Computed values

At the HSE06 with spin–orbit coupling level, CB electrons in CsS3 (space group #2) shows a thermoelectric power at 900 K and a carrier density of 1e+18 cm⁻³ of -705 μV K⁻¹, a thermoelectric power at 900 K and a carrier density of 1e+19 cm⁻³ of -507 μV K⁻¹, a thermoelectric power at 900 K and a carrier density of 1e+20 cm⁻³ of -310 μV K⁻¹ and a thermoelectric power at 900 K and a carrier density of 1e+21 cm⁻³ of -132 μV K⁻¹.
According to r²SCAN, Sc12MgCo5 (space group Immm) has a dNN(Co–Co) of 2.17 angstrom, a distance between the nearest scandium and cobalt atoms of 2.51 angstrom and a distance between the nearest scandium and magnesium atoms of 3.15 angstrom.
According to r²SCAN with spin–orbit coupling, holes in Nb3Cr3C (space group #227) (remark: The undoped crystal's own electrons and holes change the coefficient by 10 μV/K or more up to 10²¹ per cm³ at 300 K, up to 10²¹ at 600 K and up to 10²¹ at 900 K, and the second set's often at heavier doping and lower temperature too. Those values, of which some even have their sign reversed, hang on the overlap, and on giving electrons and holes the same relaxation time. r2SCAN can close a real gap. HSE06 gives these bands no gap) has a thermoelectric power at 300 K and a carrier density of 1e+18 cm⁻³ of -8 μV K⁻¹, a thermoelectric power at 300 K and a carrier density of 1e+19 cm⁻³ of -8 μV K⁻¹, a thermoelectric power at 300 K and a carrier density of 1e+20 cm⁻³ of -2 μV K⁻¹ and a thermoelectric power at 300 K and a carrier density of 1e+21 cm⁻³ of 20 μV K⁻¹.
At the r²SCAN+U level, Pb4Fe3O8Cl (space group #123) shows a calculated V(∂Eg^dir/∂V) of -2.81 eV, a volume scaling exponent of the magnetic moment of 0.06 and a bulk modulus (K) of 87.0 GPa.